DFT-r2SCAN gives Ge<sub>2</sub>LuSc (space group Amm2) a density of states within about 0.2 eV of the Fermi level of 0.436 states/eV per atom, a mean Fermi velocity of 5.201 10⁵ m/s, a Drude plasma energy (mean over directions) of 4.066 eV and a resistivity times mean free path, ρλ (mean over directions) of 16.65 10⁻¹⁶ Ω m².